Simulation summary

We ran DFT (PBEsol) on tetragonal Ti3Ag2 intermetallic [I4/mmm] and found that its formation energy per atom is -0.03 eV atom⁻¹.

When ThTc2 [P63/mmc] is calculated with DFT (r2SCAN), the formation energy per atom is -0.13 eV atom⁻¹.

When tetragonal AgZnAsO4 [I-4] is calculated with DFT (r2SCAN), the formation energy per atom is -1.22 eV atom⁻¹.

When tetragonal MnPt4Ni5 intermetallic [P4/m] is calculated with DFT (PBEsol), the formation energy per atom is -0.12 eV atom⁻¹.

We ran revTPSS on monoclinic Cs2Se5 (cesium selenide) [C2/m] and found that its formation energy per atom is -0.66 eV atom⁻¹.

We ran r2SCANh on MnV5O12 [C2] and found that its formation energy per atom is -2.57 eV atom⁻¹.

We ran DFT (r2SCAN) on monoclinic NaAgV2O4F4 [P2/c] and found that its formation energy per atom is -2.55 eV atom⁻¹.

We ran SevenNet-0 (machine-learned potential) on tetragonal Co4Cu5 intermetallic [I4/mmm] and found that its formation energy per atom is 0.10 eV atom⁻¹.

We ran r2SCAN+U on monoclinic TlNpCl5 (thallium neptunium chloride) [C2/c] and found that its formation energy per atom is -1.82 eV atom⁻¹.

When Rb4TlAc3O8 [R-3m] is calculated with DFT (r2SCAN), the formation energy per atom is -2.29 eV atom⁻¹.

We ran r2SCAN+rVV10 on orthorhombic ZrGeTeSe3 [Cmc21] and found that its formation energy per atom is -0.86 eV atom⁻¹.

When hexagonal Hf3Sn intermetallic [P63/mmc] is calculated with DFT (PBEsol), the formation energy per atom is -0.29 eV atom⁻¹.

We ran r2SCAN+U on monoclinic Mg2FeTa2O8 (magnesium iron tantalum oxide) [C2/c] and found that its formation energy per atom is -2.93 eV atom⁻¹.

We ran rVV10 on trigonal Pb2GeSSe5 [P3m1] and found that its formation energy per atom is -0.09 eV atom⁻¹.

When monoclinic InGa4P4Sb [Cm] is calculated with PET-OMAD-S (machine-learned potential), the formation energy per atom is -0.28 eV atom⁻¹.

We ran DFT (PBEsol) on tetragonal MoMnNi2 intermetallic [I4/mmm] and found that its formation energy per atom is -0.05 eV atom⁻¹.

We ran DFT (r2SCAN) on a configurationally random alloy of Cu2ZnSi0.5Ge0.5S4 [Pmn21] and found that its formation energy per atom is -0.62 eV atom⁻¹.

We ran DFT (r2SCAN) on Dy3Al5O12 garnet and found that its formation energy per atom is -3.60 eV atom⁻¹.

When triclinic LaY3Ag4Te8 (lanthanum yttrium silver telluride) [P1] is calculated with hybrid DFT (HSE06), the formation energy per atom is -1.15 eV atom⁻¹.

We ran DFT (r2SCAN) on monoclinic Ta2Nb2CN [Pm] and found that its formation energy per atom is -0.82 eV atom⁻¹.

When orthorhombic SrPtAuAl5 intermetallic [Imm2] is calculated with DFT (r2SCAN), the formation energy per atom is -0.70 eV atom⁻¹.

We ran DFT (r2SCAN) on CaPd3In5 [Cmcm] and found that its formation energy per atom is -0.46 eV atom⁻¹.

We ran vdW-DF-cx on orthorhombic MgSi (magnesium silicide) [Pnma] and found that its formation energy per atom is -0.07 eV atom⁻¹.

We ran DFT (r2SCAN) on tetragonal CrNi6Au intermetallic [P4/mmm] and found that its formation energy per atom is 0.07 eV atom⁻¹.

When monoclinic Tl3Pu2ZrS6 (thallium plutonium zirconium sulfide) [C2/m] is calculated with r2SCAN+rVV10, the formation energy per atom is -1.45 eV atom⁻¹.

We ran DFT (r2SCAN) on cubic Ti6InGa intermetallic [Pm-3] and found that its formation energy per atom is -0.24 eV atom⁻¹.

When monoclinic Ti6Al2InN3 (titanium aluminum indium nitride) [C2/m] is calculated with hybrid DFT (HSE06), the formation energy per atom is -1.17 eV atom⁻¹.

When tetragonal Al2SiS [I-42d] is calculated with MS-PBEl, the formation energy per atom is -0.38 eV atom⁻¹.

We ran HSE06+D3 on rhombohedral ScSbPo3 [R3m] and found that its formation energy per atom is -0.58 eV atom⁻¹.

When orthorhombic SrHfF6 (strontium hafnium fluoride) [Cmme] is calculated with DFT (r2SCAN), the formation energy per atom is -4.18 eV atom⁻¹.

When tetragonal Ba2PaSbS6 [P4/mmm] is calculated with r2SCAN+rVV10, the formation energy per atom is -1.68 eV atom⁻¹.

When hexagonal Rb2HfSi3O9 [P63/m] is calculated with DFT (r2SCAN), the formation energy per atom is -3.09 eV atom⁻¹.